Calculated properties

tantalum mononitride (P63/mmc, no. 194) by PET-OMat-S (machine-learned potential) -> unit-cell volume 43.00 Å³, number of formula units Z 2, volume per atom 10.75 Å³
Li2ReCl6 (R-3, no. 148) by rVV10 -> unit-cell volume (hexagonal axes) 577.0 Å³, number of atoms in the cell 27
TiFe3 (Fm-3m) by r2SCAN meta-GGA -> unit-cell volume (16 atoms) 198.9 Å³
LiAgGa2S4 (I-42m) by PET-OMat-S (machine-learned potential) -> unit-cell volume (Z = 2) 337.6 Å³, volume per atom 21.10 Å³
CuSbN2 (I-42d, no. 122) by PBEsol+D3 -> unit-cell volume 212.0 Å³, number of atoms in the cell 16, volume per atom 13.25 Å³
PbSnS2 (Pmc21, no. 26) by r²SCAN+rVV10 -> unit-cell volume 201.7 Å³, number of atoms in the cell 8
LiAg7Rh8S16 (Cm, no. 8) by r²SCANh -> unit-cell volume 1231 Å³, number of atoms in the cell 64, volume per atom 19.24 Å³
zinc-blende scandium mononitride (F-43m, no. 216) by r2SCAN meta-GGA -> unit-cell volume (8 atoms) 116.5 Å³
V3Pd7 (C2/m, no. 12) by r2SCAN meta-GGA -> unit-cell volume 292.2 Å³, number of atoms in the cell 20, volume per atom 14.61 Å³
Ta3Cr2 (I4/mmm, no. 139) by PET-OMat-S (machine-learned potential) -> unit-cell volume (Z = 2) 155.4 Å³
rutile titania by vdW-DF-cx -> unit-cell volume (6 atoms) 62.38 Å³
Sc3Ni7B2 (R-3m, no. 166) by r2SCAN meta-GGA -> unit-cell volume (hexagonal axes, 36 atoms) 429.1 Å³
α-Zn3P2 (P42/nmc) by rVV10 -> unit-cell volume 771.2 Å³, number of atoms in the cell 40
Zr2BC (Amm2, no. 38) by rev-vdW-DF2 -> unit-cell volume 102.2 Å³, number of formula units Z 2, volume per atom 12.78 Å³
Hf5TiPdSb (Pmm2, no. 25) by DFT (PBEsol) -> unit-cell volume 155.5 Å³, number of formula units Z 1
Zr (Fm-3m) by optB86b-vdW -> unit-cell volume (4 atoms) 90.46 Å³
Be4AlAsSe4 (R3m, no. 160) by r2SCAN meta-GGA -> unit-cell volume (hexagonal axes, Z = 3) 554.7 Å³, volume per atom 18.49 Å³
SiGe (Imm2) by GFN1-xTB (tight binding) -> unit-cell volume 462.6 Å³, number of atoms in the cell 20
Nb3Se5Cl7 (P21/m) by PBE0 (remark: it relaxed far from the starting structure) -> unit-cell volume 934.8 Å³, number of atoms in the cell 30
SrNb6O16 (Amm2, no. 38) by r2SCAN meta-GGA -> unit-cell volume (Z = 2) 593.9 Å³
NbMoRuNi (F-43m) by PET-OMat-S (machine-learned potential) -> unit-cell volume 234.8 Å³, number of atoms in the cell 16
Ag3F2 (Immm) by r2SCAN meta-GGA -> unit-cell volume 143.1 Å³, number of atoms in the cell 10
Ge2ScSb3Se4Te4 (C222, no. 21) by PET-OMat-S (machine-learned potential) -> unit-cell volume (Z = 2) 820.4 Å³, volume per atom 29.30 Å³
Sc2SnSe5 (Cm) by r²SCAN+rVV10 -> unit-cell volume 399.8 Å³, number of formula units Z 2